Computed values

crystal; space group; case; method; remark; result
YRhWO6; Pna21; -; r2SCAN; -; volume 12 Å³/atom
CoHfMnTi; P4mm; -; r2SCAN; -; "states at Fermi level with spin-orbit coupling 0.29 per eV per atom; cohesive energy with spin-orbit coupling 4.86 eV/atom"
Co3NiPd2Pt2; I-4m2; -; HSE06; -; net moment 1.2 μB/atom
Fm-3m Na2S(111) on P63/mmc MoTe2(0001); -; -; r2SCAN+rVV10; -; "work of separation 0.253 J/m²; shortest distance across 3.18 Å; interface dipole -0.690 eV"
cubic perovskite BaO3Zr; -; -; PBEsol; -; bulk modulus 163 GPa
CSc2ZnZr; P4/mmm; -; r2SCAN; -; "interband ε2 (0.5 eV) 22; interband ε2 (0.75 eV) 19; interband ε2 (1 eV) 18; interband ε2 (1.25 eV) 15; interband ε2 (1.5 eV) 16; interband ε2 (2 eV) 12"
CoMoO6Po; P21212; -; r2SCAN+U+rVV10; -; "electrons per atom (filled shells, Co 3d) 7.2; band centre from the valence band top (filled shells, Co 3d) -2.44 eV; electrons per atom (filled shells, Mo 4d) 3.4; band centre from the valence band top (filled shells, Mo 4d) -5.04 eV; electrons per atom (filled shells, Po 6p) 1.7; band centre from the valence band top (filled shells, Po 6p) -4.80 eV"
Co5Ni3Pt2; P3m1; -; PET-OMat-S (machine-learned potential); -; lowest optical phonon at the zone centre (negative if imaginary) 35.18 cm⁻¹
HgLi2Se4Si; I-42m; (100) facet, 5.7 Å film; HSE06; -; "mean distance to the nearest neighbour 2.327 Å; distance between the film's outermost nuclei 5.667 Å; shortest distance between two atoms 2.177 Å"
AgAsF6Se3; C2/m; -; r2SCAN and r2SCAN+rVV10; -; static permittivity 7
Al2S4Yb; Cccm; -; r2SCAN; -; "energy above hull 1 meV/atom; cohesive energy 4.59 eV/atom; density 3.90 g/cm³; formation energy with spin-orbit coupling -1.574 eV/atom"
Al12Cu2LaSr; I4/mmm; -; PET-OMAD-S (machine-learned potential); -; "elastic constant C44 38.12 GPa; Poisson's ratio (Hill average) 0.284; longitudinal speed of sound in a polycrystal 5.568 km/s; transverse speed of sound in a polycrystal 3.056 km/s; elastic Debye temperature 380.0 K"
Cr3AlC2; P63/mmc; -; r2SCAN; -; "highest phonon frequency 713 cm-1; mean phonon frequency 363 cm-1; Debye temperature of the mean phonon frequency 695 K; widest phonon gap 99 cm-1; zero point energy 67.4 meV/atom; isochoric specific heat at 298 K 0.552 J/(g K)"
bct In(110) on a rhombohedral Al2O3(0001) substrate; -; -; r2SCAN+rVV10 with HSE06 band edges; this method failed a lab check: a barrier's change between two metals on one substrate; "electron barrier 4.92 eV; hole barrier 3.28 eV"
Y5GeTe4; I4/m; -; r2SCAN+rVV10; -; bulk modulus 66 GPa
Al2Ni6Tm3; Im-3m; -; r2SCAN; -; "absorption of a small sphere in water (400 to 700 nm) 18 μm²/μm³; absorption of a small sphere in water (700 to 1350 nm) 4.9 μm²/μm³"
Sr2ZnN2; I4/mmm; Li on Zn's site, in the growth that favours it most; r2SCAN with HSE06 band edges; -; "formation energy with Fermi level at valence band top (charge 0) 1.77 eV; formation energy with Fermi level at valence band top (charge -1) 1.83 eV"
GaSn2Zr5; I4/mcm; (101) facet, 12.2 Å film; BEEF-vdW; doubtful: it includes the strain energy of another functional's geometry; surface energy 1.6 J/m2
AtB12Cs3H12; R-3m; -; r2SCAN shifted to the HSE06 gap+SOC; -; "refractive index at long wavelengths 1.79; electronic permittivity 3.20; refractive index at 589 nm 1.83; birefringence at long wavelengths 0.008; birefringence at 589 nm 0.010; Abbe number 32"
Pr7Pt3; P63mc; -; r2SCAN; -; "elastic constant (C11) 81.6 GPa; elastic constant (C12) 50.6 GPa; elastic constant (C13) 38.5 GPa; elastic constant (C33) 69.8 GPa; elastic constant (C44) 16.0 GPa"
AuCu5Pd2; I4/mmm; -; r2SCAN; -; resistivity times mean free path along worst axis 11.0 ×10⁻¹⁶ Ω m²
P2Se3; P-3m1; on the lattice of As2Se3; r2SCAN+D3(BJ); -; bulk modulus 19 GPa
Cl6SrTe; R-3; -; r2SCAN+rVV10; -; "field gradient Vzz (Cl) 17.2 ×10²¹ V/m²; field gradient's asymmetry (Cl) 0.18; quadrupole coupling size (Cl) 34.0 MHz; highest NQR line (Cl) 17.1 MHz"
InMn8Nb3; Cm; -; r2SCAN; -; "shear modulus 80.4 GPa; Young's modulus 185 GPa; Poisson ratio 0.15; density 7.68 g/cm³; hydrostatic bulk modulus 87.4 GPa; universal anisotropy index 0.13"
CuGd2RbSe4; Cmcm; at 300 K; r2SCAN+rVV10; -; "median free path (heat carriers) 34 nm; median speed (heat carriers) 1.8 km/s; median lifetime (heat carriers) 17 ps"
MgN2Ti; Pnma; at 600 K; r2SCAN; -; "frequency below which heat is carried in 100 nm grains (50%) 141 cm-1; frequency below which heat is carried in 100 nm grains (90%) 354 cm-1"
AuSb2Y6; P-62m; -; r2SCAN+rVV10; -; net moment 0.6 μB/atom
B2RhRuY; I-4m2; -; r2SCAN; -; "field gradient Vzz (Rh) 13.4 ×10²¹ V/m²; field gradient's asymmetry (Rh) 0.00; field gradient Vzz (B) 1.25 ×10²¹ V/m²; field gradient's asymmetry (B) 0.34; quadrupole coupling size (B) 1.23 MHz; highest NQR line (B) 0.627 MHz"
HoPdSn; P-62m; -; r2SCAN; -; "plasma frequency 3.12 eV; rms Fermi velocity 4.93 ×10⁵ m/s; resistivity times mean free path 25.4 ×10⁻¹⁶ Ω m²; lowest plasma frequency 2.64 eV; highest plasma frequency 3.91 eV; resistivity times mean free path along best axis 15.9 ×10⁻¹⁶ Ω m²"
monolayer WSi2N4 on Sn(100); -; -; r2SCAN+rVV10; -; "unrelaxed work of separation 0.323 J/m²; spacing 3.563 Å; work function of the contact 4.236 eV; change of vacuum level on adding the sheet -0.278 eV"
BaO6Ta2; Pbam; -; r2SCAN; -; "rms displacement at 298 K (O, a) 0.086 Å; rms displacement at 298 K (O, b) 0.093 Å; rms displacement at 298 K (O, c) 0.088 Å"
BiO5SrV; P-1; -; r2SCAN; -; "energy above hull 0.0 meV/atom; cohesive energy 5.39 eV/atom; density 5.59 g/cm³; formation energy with spin-orbit coupling -2.470 eV/atom"